Crystal	Space group	System	Theory	Remark	Result
Ag2BeGeO4	I-4	holes in the valence band	r2SCAN + spin-orbit coupling	The undoped crystal's own electrons and holes change the coefficient by 10 μV/K or more up to 10¹⁹ per cm³ at 900 K, and the second set's often at heavier doping and lower temperature too. Those values, of which some even have their sign reversed, hang on the gap, and on giving electrons and holes the same relaxation time. r2SCAN usually makes a gap too narrow. HSE06 gives these bands a gap of 2.16 eV	peak relaxation-time-normalized power factor at 300 K 26 ×10¹⁰ W/(m K² s); peak relaxation-time-normalized power factor at 600 K 33 ×10¹⁰ W/(m K² s); peak relaxation-time-normalized power factor at 900 K 31 ×10¹⁰ W/(m K² s)
AgCuAl2O4	P-6m2	holes in the valence band	r2SCAN + spin-orbit coupling	The undoped crystal's own electrons and holes change the coefficient by 10 μV/K or more up to 10¹⁸ per cm³ at 900 K, and the second set's often at heavier doping and lower temperature too. Those values hang on the gap, and on giving electrons and holes the same relaxation time. r2SCAN usually makes a gap too narrow. HSE06 gives these bands a gap of 2.34 eV	peak relaxation-time-normalized power factor at 300 K 39 ×10¹⁰ W/(m K² s); peak relaxation-time-normalized power factor at 600 K 52 ×10¹⁰ W/(m K² s); peak relaxation-time-normalized power factor at 900 K 60 ×10¹⁰ W/(m K² s)
MgPtAu2O4	P2/m	holes in the valence band	HSE06 + spin-orbit coupling	-	peak relaxation-time-normalized power factor at 300 K 4.3 ×10¹⁰ W/(m K² s); peak relaxation-time-normalized power factor at 600 K 12 ×10¹⁰ W/(m K² s); peak relaxation-time-normalized power factor at 900 K 28 ×10¹⁰ W/(m K² s)
defect chalcopyrite CdIn2Te4	-	holes in the valence band	HSE06 + spin-orbit coupling	-	peak relaxation-time-normalized power factor at 300 K 5.8 ×10¹⁰ W/(m K² s); peak relaxation-time-normalized power factor at 600 K 18 ×10¹⁰ W/(m K² s); peak relaxation-time-normalized power factor at 900 K 33 ×10¹⁰ W/(m K² s)
stannite CuZn2GaSe4	-	conduction electrons	HSE06 + spin-orbit coupling	-	peak relaxation-time-normalized power factor at 300 K 1.4 ×10¹⁰ W/(m K² s); peak relaxation-time-normalized power factor at 600 K 3.9 ×10¹⁰ W/(m K² s); peak relaxation-time-normalized power factor at 900 K 6.9 ×10¹⁰ W/(m K² s)
BaCaZnP2	Cmc21	holes in the valence band	HSE06 + spin-orbit coupling	-	peak relaxation-time-normalized power factor at 300 K 9.9 ×10¹⁰ W/(m K² s); peak relaxation-time-normalized power factor at 600 K 23 ×10¹⁰ W/(m K² s); peak relaxation-time-normalized power factor at 900 K 37 ×10¹⁰ W/(m K² s)
Ag3InGa2Se6	I-4	holes in the valence band	HSE06 + spin-orbit coupling	-	peak relaxation-time-normalized power factor at 300 K 4.8 ×10¹⁰ W/(m K² s); peak relaxation-time-normalized power factor at 600 K 14 ×10¹⁰ W/(m K² s); peak relaxation-time-normalized power factor at 900 K 21 ×10¹⁰ W/(m K² s)
CaAl12Si4O27	P-3	holes in the valence band	HSE06 + spin-orbit coupling	The holes are so heavy that they may hop rather than move in bands, which the calculation assumes	peak relaxation-time-normalized power factor at 300 K 10 ×10¹⁰ W/(m K² s); peak relaxation-time-normalized power factor at 600 K 12 ×10¹⁰ W/(m K² s); peak relaxation-time-normalized power factor at 900 K 13 ×10¹⁰ W/(m K² s)
Mg3NF3	Pm-3m	conduction electrons	r2SCAN + spin-orbit coupling	-	peak relaxation-time-normalized power factor at 300 K 2.7 ×10¹⁰ W/(m K² s); peak relaxation-time-normalized power factor at 600 K 7.4 ×10¹⁰ W/(m K² s); peak relaxation-time-normalized power factor at 900 K 13 ×10¹⁰ W/(m K² s)
Ba3V2Se8	R-3m	holes in the valence band	HSE06 + spin-orbit coupling	-	maximum S²σ/τ at 300 K for abs(S) ≥ 100 μV/K 6.2 ×10¹⁰ W/(m K² s); maximum S²σ/τ at 600 K for abs(S) ≥ 100 μV/K 13 ×10¹⁰ W/(m K² s)
SrCuSb	P63/mmc	electrons	HSE06 + spin-orbit coupling	-	peak relaxation-time-normalized power factor at 300 K 32 ×10¹⁰ W/(m K² s); peak relaxation-time-normalized power factor at 600 K 85 ×10¹⁰ W/(m K² s); peak relaxation-time-normalized power factor at 900 K 130 ×10¹⁰ W/(m K² s)
HgIn4As4Se	R3m	conduction electrons	r2SCAN + spin-orbit coupling	The undoped crystal's own electrons and holes change the coefficient by 10 μV/K or more up to 10¹⁸ per cm³ at 600 K and up to 10¹⁹ at 900 K, and the second set's often at heavier doping and lower temperature too. Those values hang on the gap, and on giving electrons and holes the same relaxation time. r2SCAN can close a real gap	peak relaxation-time-normalized power factor at 600 K 1.6 ×10¹⁰ W/(m K² s); peak relaxation-time-normalized power factor at 900 K 3.3 ×10¹⁰ W/(m K² s)
SrB2S4	P21/c	conduction electrons	r2SCAN + spin-orbit coupling	-	peak relaxation-time-normalized power factor at 300 K 8.0 ×10¹⁰ W/(m K² s); peak relaxation-time-normalized power factor at 600 K 13 ×10¹⁰ W/(m K² s); peak relaxation-time-normalized power factor at 900 K 14 ×10¹⁰ W/(m K² s)
Ag2CuTaTe4	P-42m	holes	r2SCAN + spin-orbit coupling	-	peak relaxation-time-normalized power factor at 300 K 5.7 ×10¹⁰ W/(m K² s); peak relaxation-time-normalized power factor at 600 K 18 ×10¹⁰ W/(m K² s); peak relaxation-time-normalized power factor at 900 K 31 ×10¹⁰ W/(m K² s)
In2TeSe2	C2/m	holes in the valence band	HSE06 + spin-orbit coupling	-	peak relaxation-time-normalized power factor at 300 K 9.8 ×10¹⁰ W/(m K² s); peak relaxation-time-normalized power factor at 600 K 15 ×10¹⁰ W/(m K² s); peak relaxation-time-normalized power factor at 900 K 18 ×10¹⁰ W/(m K² s)
HgAl2Se4	Fd-3m	holes	r2SCAN + spin-orbit coupling	The undoped crystal's own electrons and holes change the coefficient by 10 μV/K or more up to 10¹⁸ per cm³ at 900 K, and the second set's often at heavier doping and lower temperature too. Those values hang on the gap, and on giving electrons and holes the same relaxation time. r2SCAN usually makes a gap too narrow. HSE06 gives these bands a gap of 1.27 eV	peak relaxation-time-normalized power factor at 300 K 23 ×10¹⁰ W/(m K² s); peak relaxation-time-normalized power factor at 600 K 47 ×10¹⁰ W/(m K² s); peak relaxation-time-normalized power factor at 900 K 61 ×10¹⁰ W/(m K² s)
BaAl2Ge2	Pnma	conduction electrons	r2SCAN + spin-orbit coupling	The undoped crystal's own electrons and holes change the coefficient by 10 μV/K or more up to 10²⁰ per cm³ at 300 K, up to 10²⁰ at 600 K and up to 10²⁰ at 900 K, and the second set's often at heavier doping and lower temperature too. Those values hang on the overlap, and on giving electrons and holes the same relaxation time. r2SCAN can close a real gap. HSE06 gives these bands no gap	peak relaxation-time-normalized power factor at 300 K 4.2 ×10¹⁰ W/(m K² s); peak relaxation-time-normalized power factor at 600 K 12 ×10¹⁰ W/(m K² s); peak relaxation-time-normalized power factor at 900 K 21 ×10¹⁰ W/(m K² s)
Al2GeSe	I-42d	conduction electrons	r2SCAN + spin-orbit coupling	-	peak relaxation-time-normalized power factor at 300 K 6.9 ×10¹⁰ W/(m K² s); peak relaxation-time-normalized power factor at 600 K 21 ×10¹⁰ W/(m K² s); peak relaxation-time-normalized power factor at 900 K 45 ×10¹⁰ W/(m K² s)
Ba2TiSe3S	Immm	holes in the valence band	HSE06 + spin-orbit coupling	-	peak relaxation-time-normalized power factor at 300 K 12 ×10¹⁰ W/(m K² s); peak relaxation-time-normalized power factor at 600 K 33 ×10¹⁰ W/(m K² s); peak relaxation-time-normalized power factor at 900 K 52 ×10¹⁰ W/(m K² s)
Sb4O5Cl2	P21/c	holes	HSE06 + spin-orbit coupling	-	maximum S²σ/τ at 300 K for abs(S) ≥ 100 μV/K 3.1 ×10¹⁰ W/(m K² s)
BiSiTe3	R-3	electrons	HSE06 + spin-orbit coupling	-	peak relaxation-time-normalized power factor at 300 K 3.2 ×10¹⁰ W/(m K² s); peak relaxation-time-normalized power factor at 600 K 11 ×10¹⁰ W/(m K² s); peak relaxation-time-normalized power factor at 900 K 19 ×10¹⁰ W/(m K² s)
Mg2NiH4	C2/c	holes in the valence band	HSE06 + spin-orbit coupling	-	peak relaxation-time-normalized power factor at 300 K 25 ×10¹⁰ W/(m K² s); peak relaxation-time-normalized power factor at 600 K 58 ×10¹⁰ W/(m K² s); peak relaxation-time-normalized power factor at 900 K 76 ×10¹⁰ W/(m K² s)
TlInS2-III	-	conduction electrons	HSE06 + spin-orbit coupling	-	peak relaxation-time-normalized power factor at 300 K 4.7 ×10¹⁰ W/(m K² s); peak relaxation-time-normalized power factor at 600 K 12 ×10¹⁰ W/(m K² s); peak relaxation-time-normalized power factor at 900 K 27 ×10¹⁰ W/(m K² s)
CdGaPS	R3m	conduction electrons	r2SCAN + spin-orbit coupling	-	maximum S²σ/τ at 600 K for abs(S) ≥ 100 μV/K 3.9 ×10¹⁰ W/(m K² s)
Lu3NbO7	P-1	holes in the valence band	r2SCAN + spin-orbit coupling	-	peak relaxation-time-normalized power factor at 300 K 7.2 ×10¹⁰ W/(m K² s); peak relaxation-time-normalized power factor at 600 K 9.4 ×10¹⁰ W/(m K² s); peak relaxation-time-normalized power factor at 900 K 9.4 ×10¹⁰ W/(m K² s)
RbLi2(NH2)3	Cmcm	holes in the valence band	r2SCAN + spin-orbit coupling	-	peak relaxation-time-normalized power factor at 300 K 11 ×10¹⁰ W/(m K² s); peak relaxation-time-normalized power factor at 600 K 18 ×10¹⁰ W/(m K² s); peak relaxation-time-normalized power factor at 900 K 24 ×10¹⁰ W/(m K² s)
paraelectric LiNbO3	R-3c	holes in the valence band	HSE06 + spin-orbit coupling	-	peak relaxation-time-normalized power factor at 300 K 24 ×10¹⁰ W/(m K² s); peak relaxation-time-normalized power factor at 600 K 46 ×10¹⁰ W/(m K² s); peak relaxation-time-normalized power factor at 900 K 60 ×10¹⁰ W/(m K² s)
BaSr3Ti4O12	P4/mmm	conduction electrons	HSE06 + spin-orbit coupling	-	peak relaxation-time-normalized power factor at 300 K 22 ×10¹⁰ W/(m K² s); peak relaxation-time-normalized power factor at 600 K 61 ×10¹⁰ W/(m K² s); peak relaxation-time-normalized power factor at 900 K 96 ×10¹⁰ W/(m K² s)
YNb3S6	P63/mcm	holes in the valence band	r2SCAN + spin-orbit coupling	The undoped crystal's own electrons and holes change the coefficient by 10 μV/K or more up to 10¹⁸ per cm³ at 600 K and up to 10¹⁹ at 900 K, and the second set's often at heavier doping and lower temperature too. Those values hang on the gap, and on giving electrons and holes the same relaxation time. r2SCAN usually makes a gap too narrow. HSE06 gives these bands a gap of 0.85 eV	maximum S²σ/τ at 300 K for abs(S) ≥ 100 μV/K 2.9 ×10¹⁰ W/(m K² s); maximum S²σ/τ at 600 K for abs(S) ≥ 100 μV/K 12 ×10¹⁰ W/(m K² s)
NaCu2NbS4	Ama2	holes in the valence band	HSE06 + spin-orbit coupling	-	peak relaxation-time-normalized power factor at 300 K 18 ×10¹⁰ W/(m K² s); peak relaxation-time-normalized power factor at 600 K 32 ×10¹⁰ W/(m K² s); peak relaxation-time-normalized power factor at 900 K 37 ×10¹⁰ W/(m K² s)
double perovskite Sr2ZnMoO6	I4/m	holes in the valence band	HSE06 + spin-orbit coupling	-	peak relaxation-time-normalized power factor at 300 K 49 ×10¹⁰ W/(m K² s); peak relaxation-time-normalized power factor at 600 K 82 ×10¹⁰ W/(m K² s); peak relaxation-time-normalized power factor at 900 K 93 ×10¹⁰ W/(m K² s)
CuGa(SO4)2	C2/m	holes	HSE06 + spin-orbit coupling	The holes are so heavy that they may hop rather than move in bands, which the calculation assumes	peak relaxation-time-normalized power factor at 300 K 7.8 ×10¹⁰ W/(m K² s); peak relaxation-time-normalized power factor at 600 K 6.1 ×10¹⁰ W/(m K² s); peak relaxation-time-normalized power factor at 900 K 4.6 ×10¹⁰ W/(m K² s)